First-principles data

- cubic Ga1 Hf1 Ir1 Ru1 (F-43m): DFT (r2SCAN) absorption cross section per particle volume (C_abs/V) for a small sphere immersed in water, 400 to 700 nm 9.3 μm²/μm³, absorption cross section per particle volume (C_abs/V) for a small sphere immersed in water, 700 to 1350 nm 2.5 μm²/μm³
- monoclinic Pd1 Sb1 Sn1 (P21/c): DFT (r2SCAN) unscreened Drude plasma frequency ħω_p 2.68 eV, minimum unscreened plasma energy over polarizations 2.40 eV, first (lowest) plasmon energy 14.55 eV, solar absorptance of an opaque sample 40 %, luminous transmittance of a 10 nm thick film 15 %, width of the hyperbolic region 0.00 eV
- B2 YRh, (221) slab: DFT (r2SCAN) surface energy per unit area 1.52 J m-2
- monoclinic Ga1 Si3 Y4 (Cm): hybrid DFT (HSE06) lowest Γ-point phonon frequency excluding acoustic modes (imaginary reported as negative) 110.2 cm^-1
- hexagonal Ca1 O11 Ta4 (P6322): DFT (r2SCAN) rigidity modulus 57.0 GPa, modulus of elasticity 155 GPa, Poisson's ratio ν 0.36, theoretical density 7.58 g/cm3, bulk modulus (K) 188 GPa, A^U 3.3 [experiment: density 7.6 g/cm³ (X-ray density)]
- tetragonal Ir2 Mg1 Zr1 (P4/mmm): DFT (r2SCAN) wavelength of the dip in R(λ) 400 nm, reflectance R(λ_dip) 44 %
- Nb9WO25 (C2), (100) surface, ending in half a plane of O over NbO: r²SCAN+U vertical relaxation of surface oxygen (negative towards the centre of the slab) -0.21 Å
- Ca2CuF6 (P42/mnm): r²SCAN+U computed direct band gap 2.87 eV
- Sc2CoNiGa10 (P4/mmm), neutral Ga vacancy (next to 7 Ga, 2 Ni and 2 Sc), 28-atom cell: DFT-LDA electronic density of states near the Fermi level (within about 0.4 eV) 0.342 states/eV per atom
- rhombohedral Al1 Sb1 Sn1 Te4 (R3m): DFT (r2SCAN) electronic density of states near the Fermi level (within about 0.2 eV) 0.080 states/eV per atom
- orthorhombic Ga3 Pd5 Sr2 (Ibam): DFT (r2SCAN) Sr-site Vzz -2.05 ×10²¹ V/m², quadrupole asymmetry parameter for strontium 0.41, magnitude of e²qQ/h at the Sr site 15.1 MHz, Sr NQR frequency ν_NQR (highest line) 2.48 MHz
- orthorhombic S2 Sb1 Y4 (Cmcm): DFT (r2SCAN) Sb-site Vzz -14.1 ×10²¹ V/m², quadrupole asymmetry parameter for antimony 0.78, magnitude of e²qQ/h at the Sb site 185 MHz, Sb NQR frequency ν_NQR (highest line) 50.8 MHz, S-site Vzz -1.60 ×10²¹ V/m², quadrupole asymmetry parameter for sulfur 0.86
- orthorhombic Ag4 Al1 (Immm): DFT (PBEsol) bulk modulus B 118 GPa
- LaYNi4Ga2 (P-6m2), neutral Ga interstitial, 32-atom cell, from the pure elements: hybrid DFT (HSE06) (remark: doubtful: it includes the strain energy of another functional's geometry) ΔEf 0.38 eV
- monoclinic ditellurium pentoxide (Te2O5) (P21), F_O, lattice site 2a (0.12 0.35 0.49), host decomposition products as atomic reservoirs: r²SCAN with HSE06 band edges formation energy ΔEf with the Fermi level at the center of the bandgap 0.01 eV
- monoclinic Ba1 Ge1 S4 Sr1 (P21/m): r²SCAN+rVV10 ΔEf -1.71 eV per atom
- Ti3NiIr2GaAl2 (Amm2), (010) surface, ending in half a plane of Al over TiNiGa: DFT (r2SCAN) work function φ 4.33 eV
- Bi4O3(BO3)2 (P21/c): DFT (r2SCAN) elastic modulus c11 127 GPa, elastic modulus c12 59.8 GPa, elastic modulus c13 48.7 GPa, elastic modulus c22 94.7 GPa, elastic modulus c23 52.1 GPa, elastic modulus c33 145 GPa
- Sc2Si9C9O4 (P3m1): G₀W₀@r²SCAN computed electronic energy gap Eg in the G0W0 approximation 1.99 eV
- sulvanite Cu3VS4: HSEsol (remark: the highest polar mode's) frequency of the q = 0 transverse optical mode 473 cm^-1
- monoclinic At4 Ca1 Sr1 (P2/m): hybrid DFT (HSE06) computed direct band gap 3.71 eV, computed band-gap energy (incl. SOC) 2.77 eV, computed lowest direct bandgap including spin-orbit interaction 2.77 eV
- rhombohedral Cr1 F6 Li2 Na1 (R3): r²SCAN+SOC magnetocrystalline anisotropy K 0.0024 MJ/m³, anisotropy energy E_ani 0.0016 meV per magnetic atom, spin-only magnetisation 0.32 T
- monoclinic As1 Co2 P1 (P21/m): r²SCAN+SOC spin-only magnetisation 0.15 T
- trigonal Ag2 As2 Ba1 Sr1 (P-3m1): r²SCAN+rVV10 magnitude of e²qQ/h at the As site 73.2 MHz, As NQR frequency ν_NQR (highest line) 36.6 MHz